| compound | space group | method | remark | result |
|---|---|---|---|---|
| Ga2AuRh2MnTi2 | P-4m2 | PET-OMat-S (machine-learned potential) | - | cell volume V (Z = 1) 116.1 Å³ |
| ordered Cd0.5Zn0.5S | R3m | MACE-MPA-0+D3(BJ) (machine-learned potential) | - | unit cell volume (hexagonal axes) 267.0 Å³; number of atoms in the cell 12 |
| ZnCd4Se5 | R-3m | LDA | - | unit-cell volume (hexagonal axes) 632.6 Å³; number of formula units Z 3 |
| SbBrO2F6 | P2/c | r²SCAN+D4 | - | conventional cell volume 298.6 Å³; number of atoms in the cell 20; volume per atom 14.93 Å³ |
| ScV | Pm-3m | PBE | not the ground state | unit cell volume 39.11 Å³; number of formula units Z 1 |
| InCuAuNi | P42/mmc | PBEsol | - | volume of the conventional unit cell 116.4 Å³; number of atoms in the cell 8; volume per atom 14.55 Å³ |
| YNi2P2 | I4/mmm | PBE | - | unit-cell volume (10 atoms) 141.7 Å³; volume per atom 14.17 Å³ |
| CaMo2O4 | Fd-3m | r²SCAN+U | - | volume of the unit cell (56 atoms) 763.8 Å³ |
| InCdRbIBr5 | P1 | HSE06 | - | cell volume (Z = 1) 351.6 Å³ |
| K3OF | R3c | r2SCAN | - | volume of the unit cell (hexagonal axes) 682.5 Å³; number of atoms in the cell 30 |
| Sr6C32F7 | R3 | r2SCAN | - | volume of the unit cell (hexagonal axes, Z = 3) 1887 Å³; volume per atom 13.98 Å³ |
| Nb3Mo3PbGe | R3 | HSE06 | - | unit cell volume (hexagonal axes) 402.0 Å³; number of atoms in the cell 24 |
| NbTaVN3 | P3m1 | PBEsol | - | unit cell volume (6 atoms) 59.16 Å³ |
| InTiN2 | P4/mmm | LDA | - | volume of the unit cell 43.42 Å³; number of formula units Z 1; volume per atom 10.85 Å³ |
| HfZr3Pd2 | P4mm | vdW-DF3-opt1 | - | unit cell volume 116.2 Å³; number of formula units Z 1 |
| BeSO4 (anhydrous beryllium sulfate) | I-4 | PET-OMATPES (a learned potential that was trained on r²SCAN), at its own relaxed structure and not DFT's | - | unit-cell volume 138.4 Å³; number of formula units Z 2 |
| Zr3MgC | Pm-3m | r2SCAN | - | volume of the unit cell (Z = 1) 97.12 Å³ |
| Sc2CuAsS2 | I-4m2 | HSE06 | - | conventional cell volume 281.3 Å³; number of formula units Z 2; volume per atom 23.44 Å³ |
| GeC (germanium carbide) | P63/mmc | GFN1-xTB (tight binding) | doubtful: it relaxed to a cell whose proportions differ from the given one's by over 8% | conventional cell volume (Z = 2) 76.78 Å³ |
| Ca2MgZn2 | Immm | r2SCAN | - | unit cell volume (10 atoms) 249.6 Å³ |
| Mo6NbTi | P4/mmm | PET-MAD-S 1.6 (machine-learned potential) | - | cell volume 127.6 Å³; number of atoms in the cell 8 |
| InMn2CuS4 | I-42m | r2SCAN | - | volume of the conventional unit cell 339.2 Å³; number of atoms in the cell 16 |
| KTaO3 | Pm-3m | r2SCAN | - | cell volume 63.55 Å³; number of formula units Z 1 |
| HfTiP | P-62m | PET-OMAD-S (machine-learned potential) | - | cell volume (9 atoms) 141.2 Å³ |